{"formula": "La2PS", "sg": "P4/mmm", "xc": "r2SCAN+rVV10", "K0 [GPa]": 84}
{"formula": "Ta6CrGa", "sg": "Pm-3", "xc": "PBEsol", "K0 [GPa]": 201}
{"formula": "Sr3MgIn2", "sg": "P4/mmm", "xc": "r2SCAN", "K0 [GPa]": 27}
{"formula": "ZnSiP", "sg": "C2/m", "xc": "r2SCAN", "K0 [GPa]": 70}
{"formula": "Fe4Co3", "sg": "R-3m", "xc": "PBEsol", "K0 [GPa]": 221}
{"formula": "κ-Co3AlC", "sg": "Pm-3m", "xc": "r2SCAN", "K0 [GPa]": 224}
{"formula": "NaZn2AlTe4", "sg": "I-42m", "xc": "optPBE-vdW", "K0 [GPa]": 34}
{"formula": "Zr3TaMn8", "sg": "Cm", "xc": "r2SCAN", "K0 [GPa]": 82}
{"formula": "BaIn2Te4", "sg": "Cccm", "xc": "r2SCAN+rVV10", "K0 [GPa]": 24}
{"formula": "Mn6Co6Ga3Ge", "sg": "R3m", "xc": "r2SCAN", "K0 [GPa]": 146}
{"formula": "Cu2Ag", "sg": "Cmcm", "xc": "MACE-MPA-0 (machine-learned potential)", "K0 [GPa]": 106}
{"formula": "Y7Zn2H10", "sg": "I4/mmm", "xc": "PBEsol", "K0 [GPa]": 79}
{"formula": "Ba2Au6InSi", "sg": "R-3m", "xc": "r2SCAN", "K0 [GPa]": 71}
{"formula": "NiMnI4", "sg": "R-3m", "xc": "r2SCAN+U+rVV10", "K0 [GPa]": 22}
{"formula": "Fe2Co2Al7", "sg": "C2/m", "xc": "r2SCAN", "K0 [GPa]": 137}
{"formula": "La2PtSe", "sg": "P4/mmm", "xc": "PBEsol", "K0 [GPa]": 78}
{"formula": "HfRhIr2", "sg": "P4/mmm", "xc": "r2SCAN", "K0 [GPa]": 280}
{"formula": "PdBi4", "sg": "P4/nbm", "xc": "r2SCAN+rVV10", "K0 [GPa]": 64}
{"formula": "Ca2LaY5Te8", "sg": "C2/m", "xc": "r2SCAN+rVV10", "K0 [GPa]": 60}
{"formula": "Li2PbTeO6", "sg": "R3", "xc": "r2SCAN+rVV10", "K0 [GPa]": 122}
{"formula": "Ti3MgN2", "sg": "P6_3/mmc", "xc": "PET-MAD-S 1.6 (machine-learned potential)", "K0 [GPa]": 143}
{"formula": "CaPt2Zn2", "sg": "I4/mmm", "xc": "r2SCAN", "K0 [GPa]": 109}
{"formula": "La8PtAg2", "sg": "C2/m", "xc": "r2SCAN", "K0 [GPa]": 39}
{"formula": "Sc5CS4", "sg": "I4/m", "xc": "r2SCAN", "K0 [GPa]": 106}
{"formula": "SnVF4", "sg": "C2/c", "xc": "r2SCAN+U", "K0 [GPa]": 58}
{"formula": "ZrIrAl5", "sg": "P4/mmm", "xc": "r2SCAN", "K0 [GPa]": 127}
{"formula": "InTe5", "sg": "Cm", "xc": "r2SCAN+rVV10", "K0 [GPa]": 42}
{"formula": "ZrIn2", "sg": "Cmmm", "xc": "r2SCAN", "K0 [GPa]": 90}
{"formula": "Ti2InO", "sg": "P6_3/mmc", "xc": "MACE-MPA-0 (machine-learned potential)", "K0 [GPa]": 131}
{"formula": "Y2CoNi", "sg": "P4/mmm", "xc": "SevenNet-l3i5 (machine-learned potential)", "K0 [GPa]": 86}
{"formula": "SrIr6Si4", "sg": "P-6m2", "xc": "r2SCAN", "K0 [GPa]": 240}
{"formula": "LaB6", "sg": "Pm-3m", "experiment": "bulk modulus 163.2 GPa (single crystal, 300 K, from measured elastic constants, sound velocity)", "xc": "rVV10", "K0 [GPa]": 174}